{"formula": "RhLa3S2", "sg": "#139", "xc": "hybrid DFT (HSE06)", "conventional cell volume [Å³]": 309.9, "number of atoms in the cell": 12}
{"formula": "NiKCs2F6", "sg": "#225", "xc": "TM", "unit cell volume (Z = 4) [Å³]": 695.2}